DFT results

Compound	Space group	Case	Functional	Result
Mg3Si4O10(OH)2	P-1	at 300 K	r²SCAN+rVV10	frequency below which heat is carried (50%) 131 cm-1; frequency below which heat is carried (90%) 274 cm-1
LaGd(PO4)2	I-4m2	-	HSE06 hybrid DFT	computed least direct gap 7.40 eV
TaNb6Al	R-3m	-	r2SCAN meta-GGA	density 8.95 g/cm³; cohesive energy 6.33 eV/atom; states at Fermi level 1.069 per eV per atom
monoclinic RbRe3Br10	C2/m	-	r²SCAN+rVV10 shifted to the HSE06 gap	computed onset above band gap 0.02 eV; onset of direct absorption at 10 per μm 1.76 eV; direct absorption at 589 nm 7.1 per μm; efficiency of an ideal solar cell 0.5 μm thick by direct absorption 30.9 %
monoclinic Mg3ZnV8O16	C2	evaluated at temperature T = 600 K	r²SCAN+U	median free path (heat carriers) 80 nm; median speed (heat carriers) 4.1 km/s; median lifetime (heat carriers) 14 ps
Ba3Ta2VO9	P-3m1	(0001) surface, ending in half a plane of V over Ba, from the bulk band edges	r²SCAN+U	surface ionization energy 2.5 eV
Y6IrAg5	Cmmm	-	r2SCAN meta-GGA	interband ε2 (3 eV) 6.5; interband ε2 (5 eV) 7.7
orthorhombic Ba2PdAuAl4	Amm2	-	r2SCAN meta-GGA	absorption of a small sphere in water (400 to 700 nm) 23 μm²/μm³; absorption of a small sphere in water (700 to 1350 nm) 8.0 μm²/μm³